First-principles data

According to PBEsol against the same mixture, Zr2CuSb3 (P-4m2) (compare: mixture) has a PBEsol decomposition energy ΔE_decomp (compound minus competing-phase mixture) of 69 meV per atom. At the PBEsol against the same mixture level, Sr3CaHfO6 (R-3c) (compare: mixture) shows a PBEsol decomposition energy ΔE_decomp (compound minus competing-phase mixture) of 38 meV per atom. According to PBEsol against the same mixture, LiAlC2O6 (R-3, rhombohedral) (compare: mixture) has a PBEsol decomposition energy ΔE_decomp (compound minus competing-phase mixture) of -60 meV per atom. At the PBEsol against the same mixture level, the thorium nickel arsenide Th7Ni3As14 (Imm2, orthorhombic) (compare: mixture) shows a PBEsol decomposition energy ΔE_decomp (compound minus competing-phase mixture) of 20 meV per atom. According to PBEsol against the same mixture, tetragonal YC2 (I4/mmm) (compare: mixture) has a PBEsol decomposition energy ΔE_decomp (compound minus competing-phase mixture) of 72 meV per atom. At the PBEsol against the same mixture level, TaSCl3 (P-1) (compare: mixture) shows a PBEsol decomposition energy ΔE_decomp (compound minus competing-phase mixture) of 31 meV per atom. At the PBEsol against the same mixture level, γ-LiBO2 (compare: mixture) shows a PBEsol decomposition energy ΔE_decomp (compound minus competing-phase mixture) of -49 meV per atom. According to PBEsol against the same mixture, Na2Si3O7 (C2/c, monoclinic) (compare: mixture) has a PBEsol decomposition energy ΔE_decomp (compound minus competing-phase mixture) of 41 meV per atom.